First-principles data

compound; space group; measured; theory; remark; heat of formation [eV atom⁻¹]
orthorhombic TaSi2; Cmcm, orthorhombic; TaSi2 (P6222): formation enthalpy -0.41147 eV/atom (298 K); MS0; -; -0.04
monoclinic Sn6EuNa8; P21/m, monoclinic; -; DFT-r2SCAN; -; -0.33
tetragonal InRh3La2Ge4; P-4m2, tetragonal; -; DFT-r2SCAN; -; -0.81
monoclinic GaAlCuAgSe4; Pm, monoclinic; -; PET-MAD-S 1.6 (machine-learned potential); -; -0.62
monoclinic CuAt2O6; P21, monoclinic; -; r2SCAN+U; -; -0.53
cubic NiMgCaH4; P213, cubic; -; DFT-r2SCAN; -; -0.48
GaTi4C3 MAX phase; -; -; DFT-PBEsol; -; -0.90
Ti3W4C7; R-3m; -; DFT-r2SCAN; -; -0.55
monoclinic C13H10Br2N2O; C2/c, monoclinic; -; r2SCAN+rVV10; -; -0.09
KSn2Sb2; R-3m; -; rev-vdW-DF2; -; -0.23
orthorhombic TiInYO5; Pnma, orthorhombic; -; DFT-r2SCAN; -; -3.08
orthorhombic Ga2In3As3Sb2; Imm2, orthorhombic; -; DFT (LDA); doubtful: it includes the strain energy of another functional's geometry; -0.15